Formula; Symmetry; Functional; Result
monoclinic Ti2NbMo5; C2/m, no. 12; r2SCAN+SOC; unit cell volume (Z = 2) 254.9 Å³
triclinic Te2Se2O3; P1, no. 1; r2SCAN+rVV10; "cell volume V 840.4 Å³; number of atoms in the cell 42"
monoclinic Li6V2O7; C2/m, no. 12; PBE+U; "cell volume 272.4 Å³; number of atoms in the cell 30"
La2Zn3P4; P21/m; r2SCAN+rVV10; volume of the conventional unit cell (18 atoms) 382.9 Å³